{"formula": "PtSbTe", "sg": "Pmn21", "xc": "r²SCAN+rVV10", "plasma frequency ω_p [eV]": 4.46, "r.m.s. Fermi speed [×10⁵ m/s]": 6.00, "λ × ρ_0 [×10⁻¹⁶ Ω m²]": 16.0, "minimum plasma frequency [eV]": 4.25, "maximum plasma frequency [eV]": 4.81, "resistivity scaling figure of merit ρλ for the best axis [×10⁻¹⁶ Ω m²]": 13.9}